Computed values

orthorhombic Rb2S3 (Cmc2_1, No. 36) by DFT (PBE) -> cell volume 642.4 Å³, number of formula units Z 4, volume per atom 32.12 Å³